Crystal, Space group, System, Theory, Result, experiment
Ba4BiNTe, No. 107, element: Ba, "PBEsol, harmonic", "ω_upper/ω_lower for the first phonon band gap (PBEsol, 1 if none) 1.07; PBEsol zero-point energy 19.7 meV per atom; phonon entropy at 298 K calculated with the PBEsol functional 339.5 J/(mol K); phonon band centre of the Ba sublattice (DFT-PBEsol) 75 cm-1; PBEsol average force constant of barium 56 N/m; 1D u_rms (Ba, 0 K, PBEsol) 0.0446 Å", -
KLa2CuSeS3, Cmcm, element: K, "PBEsol, harmonic", "ω_upper/ω_lower for the first phonon band gap (PBEsol, 1 if none) 1; PBEsol zero-point energy 28.1 meV per atom; phonon entropy at 298 K calculated with the PBEsol functional 297.6 J/(mol K); phonon band centre of the K sublattice (DFT-PBEsol) 87 cm-1; PBEsol average force constant of potassium 19 N/m; 1D u_rms (K, 0 K, PBEsol) 0.0723 Å", -
CsPaS3, Pm-3m, element: Cs, "PBEsol, harmonic", "ω_upper/ω_lower for the first phonon band gap (PBEsol, 1 if none) 1.39; PBEsol zero-point energy 26.1 meV per atom; phonon entropy at 298 K calculated with the PBEsol functional 202.0 J/(mol K); harmonic lattice specific heat at 298 K computed with the PBEsol functional 118.5 J/(mol K); octahedral rotation mode frequency in PBEsol (negative values denote imaginary frequencies) 58 cm-1; phonon band centre of the Cs sublattice (DFT-PBEsol) 57 cm-1", -
RuRhSb2, P21/c, element: Sb, "PBEsol, harmonic", "ω_upper/ω_lower for the first phonon band gap (PBEsol, 1 if none) 1; PBEsol zero-point energy 29.9 meV per atom; phonon entropy at 298 K calculated with the PBEsol functional 134.4 J/(mol K); phonon band centre of the Sb sublattice (DFT-PBEsol) 156 cm-1; PBEsol average force constant of antimony 195 N/m; 1D u_rms (Sb, 0 K, PBEsol) 0.0321 Å", -
TiSiAs, No. 129, -, "PBEsol, harmonic", "ω_upper/ω_lower for the first phonon band gap (PBEsol, 1 if none) 1; PBEsol zero-point energy 44.9 meV per atom; phonon entropy at 298 K calculated with the PBEsol functional 74.1 J/(mol K)", -
YGeB, No. 109, element: Ge, "PBEsol, harmonic", "ω_upper/ω_lower for the first phonon band gap (PBEsol, 1 if none) 1.3; PBEsol zero-point energy 50.9 meV per atom; phonon entropy at 298 K calculated with the PBEsol functional 70.2 J/(mol K); phonon band centre of the Ge sublattice (DFT-PBEsol) 204 cm-1; PBEsol average force constant of germanium 206 N/m; 1D u_rms (Ge, 0 K, PBEsol) 0.0361 Å", -
TiTaB4, No. 71, -, "PBEsol, harmonic", "ω_upper/ω_lower for the first phonon band gap (PBEsol, 1 if none) 1.26; PBEsol zero-point energy 95.9 meV per atom; phonon entropy at 298 K calculated with the PBEsol functional 70.8 J/(mol K); harmonic lattice specific heat at 298 K computed with the PBEsol functional 91.2 J/(mol K)", -
TlReO4, No. 141, -, "PBEsol, harmonic", "ω_upper/ω_lower for the first phonon band gap (PBEsol, 1 if none) 3.04; PBEsol zero-point energy 59.2 meV per atom; phonon entropy at 298 K calculated with the PBEsol functional 217.8 J/(mol K); harmonic lattice specific heat at 298 K computed with the PBEsol functional 116.4 J/(mol K)", -
NaTaO3, No. 148, -, "PBEsol, harmonic", "ω_upper/ω_lower for the first phonon band gap (PBEsol, 1 if none) 1.06; PBEsol zero-point energy 64.0 meV per atom; phonon entropy at 298 K calculated with the PBEsol functional 106.5 J/(mol K)", -
Sc3CdO, No. 221, element: Cd, "PBEsol, harmonic", "ω_upper/ω_lower for the first phonon band gap (PBEsol, 1 if none) 1.18; PBEsol zero-point energy 43.1 meV per atom; phonon entropy at 298 K calculated with the PBEsol functional 134.5 J/(mol K); phonon band centre of the Cd sublattice (DFT-PBEsol) 113 cm-1; PBEsol average force constant of cadmium 90 N/m; 1D u_rms (Cd, 0 K, PBEsol) 0.0375 Å", -
BiZnO2Cl, No. 99, -, "PBEsol, harmonic", "ω_upper/ω_lower for the first phonon band gap (PBEsol, 1 if none) 1; PBEsol zero-point energy 45.0 meV per atom; phonon entropy at 298 K calculated with the PBEsol functional 142.5 J/(mol K)", -
RaHBr, P4/nmm, -, "PBEsol, harmonic", "ω_upper/ω_lower for the first phonon band gap (PBEsol, 1 if none) 5.92; PBEsol zero-point energy 56.1 meV per atom; phonon entropy at 298 K calculated with the PBEsol functional 107.4 J/(mol K)", -
Ba2SrCl6, I4/mmm, -, "PBEsol, harmonic", "ω_upper/ω_lower for the first phonon band gap (PBEsol, 1 if none) 1; PBEsol zero-point energy 23.2 meV per atom; phonon entropy at 298 K calculated with the PBEsol functional 360.9 J/(mol K)", -
CsKNaSb, F-43m, element: Na, "PBEsol, harmonic", "ω_upper/ω_lower for the first phonon band gap (PBEsol, 1 if none) 1.18; PBEsol zero-point energy 15.4 meV per atom; phonon entropy at 298 K calculated with the PBEsol functional 204.8 J/(mol K); phonon band centre of the Na sublattice (DFT-PBEsol) 108 cm-1; PBEsol average force constant of sodium 17 N/m; 1D u_rms (Na, 0 K, PBEsol) 0.0888 Å", -
RbAc2CuTeSe3, No. 63, element: Rb, "PBEsol, harmonic", "ω_upper/ω_lower for the first phonon band gap (PBEsol, 1 if none) 1; PBEsol zero-point energy 18.2 meV per atom; phonon entropy at 298 K calculated with the PBEsol functional 376.8 J/(mol K); phonon band centre of the Rb sublattice (DFT-PBEsol) 56 cm-1; PBEsol average force constant of rubidium 17 N/m; 1D u_rms (Rb, 0 K, PBEsol) 0.0606 Å", -
GdMnOsH6, No. 216, element: H, "PBEsol, harmonic", "ω_upper/ω_lower for the first phonon band gap (PBEsol, 1 if none) 1.76; PBEsol zero-point energy 130.3 meV per atom; phonon entropy at 298 K calculated with the PBEsol functional 183.6 J/(mol K); phonon band centre of the H sublattice (DFT-PBEsol) 998 cm-1; PBEsol average force constant of hydrogen 80 N/m", -
Ti6Sb2N, No. 164, -, "PBEsol, harmonic", "ω_upper/ω_lower for the first phonon band gap (PBEsol, 1 if none) 1.09; PBEsol zero-point energy 42.4 meV per atom; phonon entropy at 298 K calculated with the PBEsol functional 252.9 J/(mol K); harmonic lattice specific heat at 298 K computed with the PBEsol functional 198.9 J/(mol K)", -
LiLuO2, No. 62, element: Lu, "PBEsol, harmonic", "ω_upper/ω_lower for the first phonon band gap (PBEsol, 1 if none) 1; PBEsol zero-point energy 62.6 meV per atom; phonon entropy at 298 K calculated with the PBEsol functional 79.6 J/(mol K); harmonic lattice specific heat at 298 K computed with the PBEsol functional 78.4 J/(mol K); phonon band centre of the Lu sublattice (DFT-PBEsol) 136 cm-1; 1D u_rms (Lu, 298 K, PBEsol) 0.065 Å", -
CoFeO4, No. 65, -, "PBEsol, harmonic", "ω_upper/ω_lower for the first phonon band gap (PBEsol, 1 if none) 1.13; PBEsol zero-point energy 83.2 meV per atom; phonon entropy at 298 K calculated with the PBEsol functional 78.6 J/(mol K)", -
Os2SiB2, No. 139, -, "PBEsol, harmonic", "ω_upper/ω_lower for the first phonon band gap (PBEsol, 1 if none) 1.19; PBEsol zero-point energy 68.9 meV per atom; phonon entropy at 298 K calculated with the PBEsol functional 89.0 J/(mol K)", -
Cu3TeS3Br, R3m, element: Cu, "PBEsol, harmonic", "ω_upper/ω_lower for the first phonon band gap (PBEsol, 1 if none) 1.42; PBEsol zero-point energy 30.6 meV per atom; phonon entropy at 298 K calculated with the PBEsol functional 295.2 J/(mol K); harmonic lattice specific heat at 298 K computed with the PBEsol functional 186.4 J/(mol K); phonon band centre of the Cu sublattice (DFT-PBEsol) 111 cm-1; 1D u_rms (Cu, 298 K, PBEsol) 0.151 Å", -
YTh3, R-3m, element: Y, "PBEsol, harmonic", "ω_upper/ω_lower for the first phonon band gap (PBEsol, 1 if none) 1; PBEsol zero-point energy 15.4 meV per atom; phonon entropy at 298 K calculated with the PBEsol functional 199.2 J/(mol K); harmonic lattice specific heat at 298 K computed with the PBEsol functional 98.4 J/(mol K); phonon band centre of the Y sublattice (DFT-PBEsol) 106 cm-1; 1D u_rms (Y, 298 K, PBEsol) 0.101 Å", -
Ra2AcNbO6, No. 12, -, "PBEsol, harmonic", "ω_upper/ω_lower for the first phonon band gap (PBEsol, 1 if none) 1.13; PBEsol zero-point energy 45.1 meV per atom; phonon entropy at 298 K calculated with the PBEsol functional 309 J/(mol K)", -
B2 ScRh, Pm-3m, -, "PBEsol, harmonic", "ω_upper/ω_lower for the first phonon band gap (PBEsol, 1 if none) 1; PBEsol zero-point energy 33.1 meV per atom; phonon entropy at 298 K calculated with the PBEsol functional 62.2 J/(mol K)", -
KNa2Bi, No. 225, element: K, "PBEsol, harmonic", "ω_upper/ω_lower for the first phonon band gap (PBEsol, 1 if none) 1.09; PBEsol zero-point energy 18.5 meV per atom; phonon entropy at 298 K calculated with the PBEsol functional 185.6 J/(mol K); harmonic lattice specific heat at 298 K computed with the PBEsol functional 97.6 J/(mol K); phonon band centre of the K sublattice (DFT-PBEsol) 94 cm-1; 1D u_rms (K, 298 K, PBEsol) 0.195 Å", -
Cs8Hf4AsF21, P3m1, -, "PBEsol, harmonic", "ω_upper/ω_lower for the first phonon band gap (PBEsol, 1 if none) 1.56; PBEsol zero-point energy 34.8 meV per atom; phonon entropy at 298 K calculated with the PBEsol functional 1340 J/(mol K)", -
BeCo2O4, Fd-3m, -, "PBEsol, harmonic", "ω_upper/ω_lower for the first phonon band gap (PBEsol, 1 if none) 1; PBEsol zero-point energy 89.8 meV per atom; phonon entropy at 298 K calculated with the PBEsol functional 75.6 J/(mol K)", -
NaCaYF6, No. 143, -, "PBEsol, harmonic", "ω_upper/ω_lower for the first phonon band gap (PBEsol, 1 if none) 1; PBEsol zero-point energy 47.2 meV per atom; phonon entropy at 298 K calculated with the PBEsol functional 211.5 J/(mol K)", -
Na3VO4, No. 161, -, "PBEsol, harmonic", "ω_upper/ω_lower for the first phonon band gap (PBEsol, 1 if none) 1.2; PBEsol zero-point energy 60.3 meV per atom; phonon entropy at 298 K calculated with the PBEsol functional 190.4 J/(mol K); harmonic lattice specific heat at 298 K computed with the PBEsol functional 158.4 J/(mol K)", "Na3VO4 (phase not stated): standard entropy = 189.6 J/(mol K) (298 K), heat capacity = 164.85 J/(mol K) (298 K)"
cubic perovskite CsCaF3, -, -, "PBEsol, harmonic", "ω_upper/ω_lower for the first phonon band gap (PBEsol, 1 if none) 1.09; PBEsol zero-point energy 34.4 meV per atom; phonon entropy at 298 K calculated with the PBEsol functional 170.5 J/(mol K); octahedral rotation mode frequency in PBEsol (negative values denote imaginary frequencies) 69 cm-1", -
LiTiAs, No. 62, -, "PBEsol, harmonic", "ω_upper/ω_lower for the first phonon band gap (PBEsol, 1 if none) 1.09; PBEsol zero-point energy 51.2 meV per atom; phonon entropy at 298 K calculated with the PBEsol functional 69.3 J/(mol K)", -
Cs4UO5, No. 87, -, "PBEsol, harmonic", "ω_upper/ω_lower for the first phonon band gap (PBEsol, 1 if none) 1.08; PBEsol zero-point energy 36.8 meV per atom; phonon entropy at 298 K calculated with the PBEsol functional 370 J/(mol K)", -